Computed values

formula & space group & theory & result \\
\hline
Bi₂InTe₄ & R3̄m & r2SCAN+rVV10 & mean Bader basin volume (Bi) 27.4 Å³; mean Bader basin volume (In) 22.5 Å³; mean Bader basin volume (Te) 39.5 Å³ \\
CsGd₂CuSeS₃ & Cmcm & r2SCAN+rVV10 & mean Bader charge (Cs) 0.78 e; mean Bader charge (Gd) 1.89 e; mean Bader charge (Cu) 0.46 e; mean Bader charge (Se) -1.33 e; mean Bader charge (S) -1.23 e \\